Q: What does DFT-r2SCAN give for V2Ni3Ga (space group Cmmm) (remark: metallic, and in good metals electrons carry most of the heat)?
A: The ratio of bulk modulus to shear modulus is 2.54, the longitudinal speed of sound is 5.94 km s⁻¹, the transverse speed of sound is 3.02 km s⁻¹, the Debye-averaged speed of sound is 3.38 km s⁻¹, the T_Debye is 438 K and the minimum phonon thermal conductivity is 1.3 W/m·K.

Q: What does DFT-r2SCAN give for CoTaTi (space group Fmmm) (remark: metallic, and in good metals electrons carry most of the heat)?
A: The ratio of bulk modulus to shear modulus is 4.16, the longitudinal speed of sound is 4.78 km s⁻¹, the transverse speed of sound is 2.04 km s⁻¹, the Debye-averaged speed of sound is 2.31 km s⁻¹, the T_Debye is 279 K and the minimum phonon thermal conductivity is 0.81 W/m·K.

Q: What does DFT-r2SCAN give for LaIrIn (space group P-62m) (remark: metallic, and in good metals electrons carry most of the heat)?
A: The ratio of bulk modulus to shear modulus is 3.15, the longitudinal speed of sound is 3.70 km s⁻¹, the transverse speed of sound is 1.75 km s⁻¹, the Debye-averaged speed of sound is 1.97 km s⁻¹, the T_Debye is 205 K and the minimum phonon thermal conductivity is 0.49 W/m·K.

Q: What does DFT-r2SCAN give for Pt7VGe2 (space group I4/mmm) (remark: metallic, and in good metals electrons carry most of the heat)?
A: The ratio of bulk modulus to shear modulus is 3.02, the longitudinal speed of sound is 4.34 km s⁻¹, the transverse speed of sound is 2.08 km s⁻¹, the Debye-averaged speed of sound is 2.34 km s⁻¹, the T_Debye is 277 K and the minimum phonon thermal conductivity is 0.75 W/m·K.

Q: What does r2SCAN+U give for Sr2MnB2O6 (space group C2/m)?
A: The ratio of bulk modulus to shear modulus is 2.19, the longitudinal speed of sound is 6.22 km s⁻¹, the transverse speed of sound is 3.32 km s⁻¹, the Debye-averaged speed of sound is 3.71 km s⁻¹, the T_Debye is 484 K and the minimum phonon thermal conductivity is 1.4 W/m·K.

Task: estimate the DFT-r2SCAN result for Al8Pd4La (space group I4/mmm) (remark: metallic, and in good metals electrons carry most of the heat).
Answer: ratio of bulk modulus to shear modulus 1.69, longitudinal speed of sound 6.14 km s⁻¹, transverse speed of sound 3.53 km s⁻¹, Debye-averaged speed of sound 3.92 km s⁻¹, T_Debye 458 K and minimum phonon thermal conductivity 1.1 W/m·K

Q: What does DFT-r2SCAN give for gallosilicate bromide sodalite (Ga3Na4Si3O12Br)?
A: The ratio of bulk modulus to shear modulus is 2.44, the longitudinal speed of sound is 5.59 km s⁻¹, the transverse speed of sound is 2.88 km s⁻¹, the Debye-averaged speed of sound is 3.22 km s⁻¹, the T_Debye is 382 K and the minimum phonon thermal conductivity is 1.0 W/m·K.

Task: estimate the DFT-r2SCAN result for RuAgSr2O6 (space group R3).
Answer: ratio of bulk modulus to shear modulus 3.27, longitudinal speed of sound 4.87 km s⁻¹, transverse speed of sound 2.27 km s⁻¹, Debye-averaged speed of sound 2.56 km s⁻¹, T_Debye 322 K and minimum phonon thermal conductivity 0.94 W/m·K

Task: estimate the DFT-r2SCAN result for Rb3(CO3)F (space group R-3c).
Answer: ratio of bulk modulus to shear modulus 2.45, longitudinal speed of sound 3.48 km s⁻¹, transverse speed of sound 1.79 km s⁻¹, Debye-averaged speed of sound 2.00 km s⁻¹, T_Debye 225 K and minimum phonon thermal conductivity 0.56 W/m·K

Q: What does DFT-r2SCAN give for Ba6O5F (space group C2/m) (remark: metallic, and in good metals electrons carry most of the heat)?
A: The ratio of bulk modulus to shear modulus is 2.06, the longitudinal speed of sound is 4.41 km s⁻¹, the transverse speed of sound is 2.39 km s⁻¹, the Debye-averaged speed of sound is 2.67 km s⁻¹, the T_Debye is 287 K and the minimum phonon thermal conductivity is 0.67 W/m·K.

Q: What does DFT-r2SCAN give for GaPdRhHf (space group I-4m2) (remark: metallic, and in good metals electrons carry most of the heat)?
A: The ratio of bulk modulus to shear modulus is 3.55, the longitudinal speed of sound is 4.61 km s⁻¹, the transverse speed of sound is 2.09 km s⁻¹, the Debye-averaged speed of sound is 2.35 km s⁻¹, the T_Debye is 281 K and the minimum phonon thermal conductivity is 0.78 W/m·K.

Task: estimate the DFT-r2SCAN result for Li2AuTl (space group F-43m) (remark: metallic, and in good metals electrons carry most of the heat).
Answer: ratio of bulk modulus to shear modulus 3.97, longitudinal speed of sound 2.74 km s⁻¹, transverse speed of sound 1.19 km s⁻¹, Debye-averaged speed of sound 1.35 km s⁻¹, T_Debye 153 K and minimum phonon thermal conductivity 0.42 W/m·K

Task: estimate the DFT-r2SCAN result for ordered SnAs0.5P0.5 (space group R-3m) (remark: metallic, and in good metals electrons carry most of the heat).
Answer: ratio of bulk modulus to shear modulus 1.66, longitudinal speed of sound 4.68 km s⁻¹, transverse speed of sound 2.71 km s⁻¹, Debye-averaged speed of sound 3.00 km s⁻¹, T_Debye 317 K and minimum phonon thermal conductivity 0.70 W/m·K

Q: What does DFT-r2SCAN give for Al2Ca3Ge4 (space group C2/m) (remark: metallic, and in good metals electrons carry most of the heat)?
A: The ratio of bulk modulus to shear modulus is 1.80, the longitudinal speed of sound is 4.98 km s⁻¹, the transverse speed of sound is 2.81 km s⁻¹, the Debye-averaged speed of sound is 3.13 km s⁻¹, the T_Debye is 327 K and the minimum phonon thermal conductivity is 0.72 W/m·K.

Q: What does r2SCAN+U give for CoSO4F (space group P-1)?
A: The ratio of bulk modulus to shear modulus is 2.45, the longitudinal speed of sound is 5.23 km s⁻¹, the transverse speed of sound is 2.69 km s⁻¹, the Debye-averaged speed of sound is 3.01 km s⁻¹, the T_Debye is 392 K and the minimum phonon thermal conductivity is 1.1 W/m·K.

Task: estimate the DFT-r2SCAN result for IrMgLa (space group Pnma) (remark: metallic, and in good metals electrons carry most of the heat).
Answer: ratio of bulk modulus to shear modulus 2.82, longitudinal speed of sound 3.73 km s⁻¹, transverse speed of sound 1.83 km s⁻¹, Debye-averaged speed of sound 2.06 km s⁻¹, T_Debye 217 K and minimum phonon thermal conductivity 0.52 W/m·K

Q: What does DFT-r2SCAN give for HfSnS2 (space group R-3m) (remark: metallic, and in good metals electrons carry most of the heat)?
A: The ratio of bulk modulus to shear modulus is 2.61, the longitudinal speed of sound is 3.62 km s⁻¹, the transverse speed of sound is 1.82 km s⁻¹, the Debye-averaged speed of sound is 2.05 km s⁻¹, the T_Debye is 212 K and the minimum phonon thermal conductivity is 0.49 W/m·K.

Q: What does DFT-r2SCAN give for Sn2Pd9Nb (space group P4/mmm) (remark: metallic, and in good metals electrons carry most of the heat)?
A: The ratio of bulk modulus to shear modulus is 2.59, the longitudinal speed of sound is 4.89 km s⁻¹, the transverse speed of sound is 2.47 km s⁻¹, the Debye-averaged speed of sound is 2.77 km s⁻¹, the T_Debye is 328 K and the minimum phonon thermal conductivity is 0.87 W/m·K.

Task: estimate the DFT-r2SCAN result for Au4Mg2YCa (space group P4/mmm) (remark: metallic, and in good metals electrons carry most of the heat).
Answer: ratio of bulk modulus to shear modulus 5.01, longitudinal speed of sound 3.15 km s⁻¹, transverse speed of sound 1.25 km s⁻¹, Debye-averaged speed of sound 1.42 km s⁻¹, T_Debye 154 K and minimum phonon thermal conductivity 0.42 W/m·K

Q: What does DFT-r2SCAN give for Ti4C2AsS (space group P-6m2) (remark: metallic, and in good metals electrons carry most of the heat)?
A: The ratio of bulk modulus to shear modulus is 1.48, the longitudinal speed of sound is 8.22 km s⁻¹, the transverse speed of sound is 4.90 km s⁻¹, the Debye-averaged speed of sound is 5.43 km s⁻¹, the T_Debye is 689 K and the minimum phonon thermal conductivity is 1.8 W/m·K.

Task: estimate the r2SCAN+U result for V3MnO9 (space group C2/c).
Answer: ratio of bulk modulus to shear modulus 1.64, longitudinal speed of sound 4.99 km s⁻¹, transverse speed of sound 2.89 km s⁻¹, Debye-averaged speed of sound 3.21 km s⁻¹, T_Debye 387 K and minimum phonon thermal conductivity 0.98 W/m·K

Task: estimate the DFT-r2SCAN result for Ta2Nb9 (space group C2/m) (remark: metallic, and in good metals electrons carry most of the heat).
Answer: ratio of bulk modulus to shear modulus 5.56, longitudinal speed of sound 4.71 km s⁻¹, transverse speed of sound 1.80 km s⁻¹, Debye-averaged speed of sound 2.04 km s⁻¹, T_Debye 231 K and minimum phonon thermal conductivity 0.67 W/m·K

Q: What does DFT-r2SCAN give for ThIrGa (space group P-62m) (remark: metallic, and in good metals electrons carry most of the heat)?
A: The ratio of bulk modulus to shear modulus is 2.90, the longitudinal speed of sound is 3.93 km s⁻¹, the transverse speed of sound is 1.91 km s⁻¹, the Debye-averaged speed of sound is 2.15 km s⁻¹, the T_Debye is 233 K and the minimum phonon thermal conductivity is 0.57 W/m·K.

Task: estimate the DFT-r2SCAN result for ordered SrMg0.5Zn1.5Ga2 (space group P-4m2) (remark: metallic, and in good metals electrons carry most of the heat).
Answer: ratio of bulk modulus to shear modulus 1.57, longitudinal speed of sound 4.35 km s⁻¹, transverse speed of sound 2.55 km s⁻¹, Debye-averaged speed of sound 2.83 km s⁻¹, T_Debye 305 K and minimum phonon thermal conductivity 0.69 W/m·K